| Formula | Symmetry | System | Functional | Remark | Result |
|---|---|---|---|---|---|
| IrV9 | #12 | - | PBEsol+DMFT | - | maximum long-time d-shell magnetic moment in the paramagnetic phase 0.257 μ_B; largest unscreened (instantaneous) d-shell local moment 1.891 μ_B; quasiparticle mass enhancement 1/Z 1.276 |
| Al3Mg | #194 | - | r2SCAN meta-GGA | - | occupation n_3p per Al atom 2.3; Al 3p-band center vs. E_F (occupied states) -3.89 eV |
| As2Br2Cs5 | #64 | - | r2SCAN+rVV10 | - | atomic volume 42.6 A^3/atom |
| YRu2Ga2B | P4/mmm | - | r2SCAN meta-GGA | - | c-axis resistivity scaling figure of merit (ρ_0λ) 27.65 10⁻¹⁶ Ω m² |
| orthorhombic SiP2 | Pbam | - | r2SCAN + spin-orbit coupling | - | intrinsic Seebeck coefficient at 900 K with DOS scattering -466 μV K⁻¹ |
| half-Heusler ZrNiSn | F-43m | B on Sn's site | r2SCAN with HSE06 band edges | - | (-1/0) CTL above the VBM 0.03 eV; (-1/0) CTL below the CBM 0.55 eV |
| Cs2Gd2S3Se | #156 | - | HSE06 hybrid DFT | - | calculated band gap 2.74 eV |
| CIU | #12 | - | r2SCAN+rVV10 | - | magnetic moment 0.00 μB/atom |
| BFeH2O6P | #154 | - | r2SCAN+U | - | atomic volume 9.5 A^3/atom |
| AuCdKS2 | #13 | ε = +1% along [100], all other strain components zero | HSE06 hybrid DFT | - | calculated band gap 2.99 eV |
| anorpiment (diarsenic trisulfide) | - | small hole polaron | r2SCAN+rVV10 | no self-trapped carrier was found | trapping energy E_trap 0.00 eV |
| Ge2MnSe4 | #62 | - | HSE06 hybrid DFT | - | calculated band gap 1.33 eV |
| Rh3Sn4 | - | film with its surfaces parallel to the (100) planes, around 12 angstroms thick, outermost rhodium swapped out for cobalt | DFT (PBEsol) | - | electronic density of states near the Fermi level (within about 0.2 eV) 0.723 states/eV per atom; spin polarisation in the vicinity of the Fermi level -23.47 %; maximum local spin moment 0.843 μ_B |
| S4Se2W3 | #187 | - | r2SCAN+rVV10 | - | energy above hull (E_hull) 20 meV per atom; cohesive energy (E_coh) 5.56 eV/atom; density 7.93 g/cm^3; ΔE_f with SOC -0.771 eV/atom |
| thorium nitride fluoride | #166 | interstitial thorium (Th_i) | r2SCAN with HSE06 band edges | further charges may be stable | (+3/+4) CTL above the VBM 1.44 eV; (+3/+4) CTL below the CBM 1.85 eV; (+2/+3) CTL above the VBM 1.47 eV; (+2/+3) CTL below the CBM 1.82 eV; (+1/+2) CTL above the VBM 2.23 eV; (+1/+2) CTL below the CBM 1.06 eV |
| AgSSe | #10 | - | r2SCAN meta-GGA | - | ρ × λ (worst axis) 17.5 ×10⁻¹⁶ Ω m² |
| NiAgIn | F-43m | - | TM | - | atomic volume 17.9 A^3/atom |
| Ag3Bi3ZrS8 | R-3m | - | r2SCAN shifted to the HSE06 gap + spin-orbit coupling | - | calculated onset–gap separation (E_onset − E_gap) 0.69 eV; threshold energy for direct absorption of 10 per micrometer 1.83 eV; α at 589 nm (direct transitions only) 38 per μm; ideal solar cell efficiency η (thickness L = 0.5 μm, direct absorption) 14.9 % |
| CrEuF5 | #14 | - | r2SCAN+U | - | occupation n_2p per F atom 5.6; F 2p-band center vs. E_F (occupied states) -6.65 eV |
| Hf2Ni9Zr | #123 | - | r2SCAN meta-GGA | - | reflectance at a wavelength of 450 nm 59 %; reflectance at a wavelength of 550 nm 67 %; reflectance at a wavelength of 633 nm 60 %; reflectance at a wavelength of 650 nm 60 % |
| AlO8ScTa2 | #10 | - | r2SCAN meta-GGA | - | atomic volume 11.1 A^3/atom |
| Ga2Ge4O14Ra3 | #150 | - | r2SCAN meta-GGA | - | E_form -2.27 eV/atom |
| Fe2RaSe3 | #6 | - | r2SCAN+rVV10 | - | energy above hull (E_hull) 0.0 meV per atom; cohesive energy (E_coh) 4.35 eV/atom; density 6.24 g/cm^3; ΔE_f with SOC -1.074 eV/atom |
| Ca2Fe(PO4)2·4H2O | P-1 | (001) surface, ending in O over OH | r2SCAN+U | - | sphere-integrated magnetic moment of the topmost iron atoms 3.43 μ_B |
| Mg2NSr6 | #225 | (111)-oriented surface, top layer Mg, then 3 Sr | r2SCAN meta-GGA | - | work function 3.21 eV |
| LaAcO2Se | I4mm | - | r2SCAN meta-GGA | - | atomic volume 21.8 A^3/atom |
| K4SiSnZn2 | #38 | - | HSE06 hybrid DFT | - | calculated direct band gap 1.00 eV; calculated band gap with SOC 0.69 eV; calculated E_g^dir (with SOC) 0.99 eV |
| amorphous Ni54Ta40P6 | - | - | r2SCAN meta-GGA | a learned potential made the glass; some cells are partly ordered; this method failed its lab check | κ_e + κ_L at 600 K 9.25 W/m-K |
| Al2La4O9 | #14 | - | HSE06 hybrid DFT | - | magnetic moment 0.00 μB/atom |
| KTl3U2S6 | C2/m | - | r2SCAN+rVV10 | - | average volume of potassium atoms by Bader partitioning 20.1 Å³; average volume of thallium atoms by Bader partitioning 31.2 Å³; average volume of uranium atoms by Bader partitioning 20.1 Å³; average volume of sulfur atoms by Bader partitioning 29.7 Å³ |
| As2Mg2Zn | #156 | (10-12)-oriented surface | r2SCAN+rVV10 | - | γ_surf 0.77 J m-2 |
| In(101) [I4/mmm] grown on Y3Ge5(001) [Fdd2] | - | - | r2SCAN+rVV10 | - | W_sep 1.35 J m-2; shortest interfacial contact distance 2.73 Å; work function of In minus that of Y3Ge5 -0.48 eV |